Simulation summary

compound, symmetry, functional, result
CsK3Cd2Pb2, Pm, r2SCAN shifted to the HSE06 gap + SOC, n_∞ 3.64; high-frequency dielectric constant 13.3; index of refraction n for 589 nm light 3.34; birefringence in the long-wavelength limit 0.893; 589 nm birefringence 1.473; absorption threshold for vertical transitions at α = 1 μm⁻¹ 0.64 eV
MgLu2HfO6, R-3, GGA-PBEsol, electron band mass 0.44 m_e